DFT results

| Crystal | Space group | System | Functional | Remark | Formation energy [eV] | measured |
|---|---|---|---|---|---|---|
| FeMg₂H₆ | #225 | neutral iron-site vacancy (V_Fe), 36-atom cell, chemical potentials of the pure elements | MACE-MPA-0 (machine-learned potential) | - | 4.91 | - |
| Sn₂GeSi₉ | #1 | neutral interstitial tin (Snᵢ), 24-atom cell, chemical potentials of the pure elements | SevenNet-0 (machine-learned potential) | - | 2.73 | - |
| Li₂TeCl₆ | #162 | neutral chlorine-site vacancy (V_Cl), 27-atom cell, chemical potentials of the pure elements | r2SCAN+D3(BJ) | - | 2.13 | - |
| 2H-NbS₂ | - | neutral niobium-site vacancy (V_Nb), Nb-rich limit | r2SCAN+rVV10 | - | 6.00 | - |
| Al₉Mg₅ | #166 | neutral antisite magnesium on the aluminum sublattice (Mg_Al) (site 2 of 3), in the magnesium-rich limit, using a cell of 56 atoms | PBEsol | - | 0.03 | - |
| MnHf₄N₂ | #63 | neutral nitrogen-site vacancy (V_N), N-rich limit | r²SCAN | - | 4.17 | - |
| ScHfGa6 | P4/mmm | neutral Ga vacancy (next to 8 Ga and 4 Sc), 32-atom cell, from the pure elements | r²SCAN | doubtful | 0.56 | - |
| β-Ta | #113 | neutral lattice vacancy (V_Ta), 8f (0.07, 0.76, 0.25), under tantalum-rich growth conditions | r²SCAN | - | 3.28 | Ta (bcc, Im-3m): vacancy formation energy = 2.8 eV |
| GaNi₄Zr₂Sb | #164 | neutral gallium-site vacancy (V_Ga), 32-atom cell, chemical potentials of the pure elements | HSE06 | doubtful: it includes the strain energy of another functional's geometry | 3.54 | - |
| Ga₆As₅Sb | #25 | neutral interstitial gallium (Gaᵢ), 24-atom cell, chemical potentials of the pure elements | rMS-RPBEl | doubtful: it includes the strain energy of another functional's geometry | 2.38 | - |
| NiRu₂Mo | #123 | neutral nickel-site vacancy (V_Ni), 32-atom cell, chemical potentials of the pure elements | AM05 | doubtful: it includes the strain energy of another functional's geometry | 3.23 | - |
| Sn₂Ge₇C₃ | #8 | neutral germanium-site vacancy (V_Ge) (site 2 of 7), 48-atom cell, chemical potentials of the pure elements | HSE06 | doubtful: it includes the strain energy of another functional's geometry | 2.54 | - |
| CaLa₂CBi | #123 | neutral carbon-site vacancy (V_C), 30-atom cell, chemical potentials of the pure elements | HSE06 | doubtful: it includes the strain energy of another functional's geometry | 0.79 | - |
| MgCd2Zn4S7 | Cm | neutral S vacancy (site 1 of 7), 28-atom cell, from the pure elements | r2SCAN+D3(BJ) | - | 4.41 | - |
| Sc₄As₂SeS | #10 | neutral scandium-site vacancy (V_Sc) (next to 3 As, 2 S and 1 Se), 32-atom cell, chemical potentials of the pure elements | BEEF-vdW | doubtful: it includes the strain energy of another functional's geometry | 1.95 | - |
| CoLaPoO₆ | #149 | neutral oxygen-site vacancy (V_O), 27-atom cell, chemical potentials of the pure elements | r2SCAN+rVV10 | doubtful: it includes the strain energy of another functional's geometry | 2.26 | - |
| AlNi₃YB | #191 | neutral nickel-site vacancy (V_Ni), 36-atom cell, chemical potentials of the pure elements | optPBE-vdW | doubtful: it includes the strain energy of another functional's geometry | 1.84 | - |
| Ni₆CoGe₄ | #156 | neutral germanium-site vacancy (V_Ge) (next to 8 Ni), 33-atom cell, chemical potentials of the pure elements | PBEsol | - | 2.88 | - |
| Cu₃Ni | #139 | neutral nickel-site vacancy (V_Ni), Ni-rich limit | r²SCAN | - | 0.91 | - |
| delafossite FeCuO₂ | - | neutral oxygen-site vacancy (V_O), O-rich limit | r2SCAN+U | - | 4.54 | - |
| Al₂Ta₅TiC₄ | #164 | neutral aluminum-site vacancy (V_Al), 48-atom cell, chemical potentials of the pure elements | r2SCAN+SOC | doubtful: it includes the strain energy of another functional's geometry | 3.47 | - |
| PtNbGe | #187 | neutral antisite platinum on the germanium sublattice (Pt_Ge), 36-atom cell, chemical potentials of the pure elements | rev-vdW-DF2 | doubtful: it includes the strain energy of another functional's geometry | -0.99 | - |
| IrCuCa₃O₆ | #15 | neutral copper-site vacancy (V_Cu), Cu-rich limit | r²SCAN | - | 0.54 | - |
| Rb3Mn2Cl7 | I4/mmm | neutral Rb vacancy, site 4e at 0 0 0.18, Rb-rich | r2SCAN+U+rVV10 | - | 5.13 | - |